First-principles data

According to DFT (r2SCAN), InSn3 (space group Fm-3m) (remark: doubtful: the k-mesh, or the interpolation on it, may be too coarse) has a volume of the unit cell (16 atoms) of 436.0 Å³.

According to HSE06+D3, MnNbS3 (space group R32) has a cell volume V (hexagonal axes) of 555.6 Å³ and a number of atoms in the cell of 30.

At the MACE-MPA-0 (machine-learned potential) level, ZrTi2Pt2NiGe3 (space group Cm) shows a volume of the unit cell of 320.3 Å³, a number of formula units Z of 2 and a volume per atom of 17.80 Å³.

According to DFT (r2SCAN), ZrPb (space group Cmcm) has a unit cell volume (8 atoms) of 195.1 Å³ and a volume per atom of 24.39 Å³.

At the PET-OMat-S (machine-learned potential) level, ZrV4N5 (space group I4/mmm) shows a unit cell volume of 192.7 Å³ and a number of formula units Z of 2.

According to DFT (r2SCAN), Th2Ge (space group I4/mcm) has a volume of the conventional unit cell (Z = 4) of 335.8 Å³.

According to DFT (r2SCAN), Ca3MgSn (space group Cmcm) has a conventional cell volume (20 atoms) of 609.8 Å³.

At the r2SCAN+SOC level, Ir2Pt (space group Immm) shows a cell volume (Z = 2) of 87.41 Å³ and a volume per atom of 14.57 Å³.

At the DFT (r2SCAN) level, Ti3MoRh (space group Cmcm) shows a unit cell volume (20 atoms) of 310.0 Å³.

According to DFT (r2SCAN), Rb3Li5GeO6 (space group Cccm) has a cell volume of 815.4 Å³ and a number of atoms in the cell of 60.

At the DFT-PBE level, Fe4Zr2Ti2Ge7 (space group Fmm2) shows a volume of the unit cell (120 atoms) of 1796 Å³ and a volume per atom of 14.97 Å³.

At the DFT (r2SCAN) level, Sc2VC2 (space group C2/c) shows a volume of the conventional unit cell of 271.6 Å³, a number of atoms in the cell of 20 and a volume per atom of 13.58 Å³.

According to DFT (r2SCAN), Ca5MgIn6 (space group Immm) has a conventional cell volume (24 atoms) of 654.7 Å³.

According to DFT-PBEsol, SrCu4Sn2 (space group I4/mcm) has a cell volume of 505.7 Å³ and a number of atoms in the cell of 28.

At the DFT (r2SCAN) level, Sr3Au2Sn7 (space group P2/m) shows a unit-cell volume of 337.7 Å³ and a number of atoms in the cell of 12.

According to DFT (r2SCAN), Ac2Hg2Sn3 (space group C2/m) has a unit cell volume of 416.6 Å³ and a number of atoms in the cell of 14.

According to DFT (LDA), Li2TaSbO6 (space group R3) has a unit cell volume (hexagonal axes) of 304.6 Å³ and a number of formula units Z of 3.

According to DFT (r2SCAN), Ag2ZnSiS2Se2 (space group C2) has a volume of the conventional unit cell (Z = 2) of 356.6 Å³.

At the r2SCAN+rVV10 level, Co2VSi3 (space group P-4m2) shows a unit-cell volume (6 atoms) of 76.83 Å³.

At the DFT (r2SCAN) level, Nb2WMo (space group P4/mmm) shows a unit cell volume of 66.93 Å³ and a number of formula units Z of 1.

At the r2SCAN+rVV10 level, scandium oxyiodide (space group Pmmn) shows a unit cell volume (Z = 2) of 138.6 Å³.

At the DFT-PBEsol level, Pt3Cd2Cu (space group P-3m1) shows a volume of the conventional unit cell (6 atoms) of 93.44 Å³.

At the DFT (r2SCAN) level, Be2HgZn2Se5 (space group R3m) shows a unit cell volume (hexagonal axes) of 651.8 Å³ and a number of atoms in the cell of 30.

According to r2SCAN+rVV10, Bi6Hf9Te16 (space group P3) has a unit-cell volume (Z = 1) of 1003 Å³.